Computed values

crystal & space group & method & result \\
\hline
antiperovskite Ti$_3$AlN & - & MACE-MPA-0 (machine-learned potential) & cell volume (Z = 1) 70.33 Å³ \\
HfTi2N & Cmmm & DFT-r2SCAN & unit cell volume (8 atoms) 118.6 Å³ \\